According to r²SCAN+U, NiTiTeO₆ (R3) has a density ρ of 5.44 g/cm3 and a signed distance to the hull of all other phases (positive above) of 72 meV/atom.
At the r²SCAN level, Y₂Ga₄AlBN₈ (Amm2) shows a density ρ of 5.425 g/cm3, an average nearest-neighbour interatomic distance of 1.865 Å, a unit cell dimension a of 7.040 Å, a b-axis lattice constant of 6.523 Å, a c of 8.086 Å and a mean distance d_avg of the 4 nearest atoms from the B site of 1.644 Å.
According to r²SCAN+rVV10, Se₀.₅₄Sb₀.₂₇S₀.₁In₀.₀₉ glass (remark: a learned potential made the glass) has a density ρ of 5.05 g/cm3.
According to r²SCAN+rVV10, TiPtS₃Se (Pm) has a density ρ of 5.796 g/cm3, an average nearest-neighbour interatomic distance of 2.378 Å, a unit cell dimension a of 5.831 Å, a b-axis lattice constant of 3.510 Å, a c of 5.859 Å and a conventional-cell β of 92.45 deg.
At the r²SCAN+rVV10 level, Hf₀.₇₂Ta₀.₂₈O₂.₁₄ glass (remark: a learned potential made the glass) shows a density ρ of 8.980 g/cm3, a modulus of elasticity in tension of 134.717 GPa, an average cation CN of 6.250, a bond length averaged over all bonds of 2.071 Å and a formation energy of -3.509 eV/atom.
According to r²SCAN+rVV10, amorphous Zn74Mg26 oxide (remark: a learned potential made the glass) has a density ρ of 4.87 g/cm3.
According to r²SCAN, AgAuAl₂O₄ (P6̄m2) (superlattice period 1 + 1) has a density ρ of 7.931 g/cm3, an average nearest-neighbour interatomic distance of 1.967 Å, a unit cell dimension a of 2.890 Å, a c of 12.24 Å, an average distance d_avg from Ag to the 2 nearest atoms of 2.109 Å and an average distance d_avg from Au to the 2 nearest atoms of 2.117 Å.
At the r²SCAN level, Zr₂CrAg (P4/nmm) (ISPIN = 1) shows a density ρ of 7.79 g/cm3, a cohesive energy of 4.36 eV/atom and a density of states at the Fermi energy of 0.89 per eV per atom.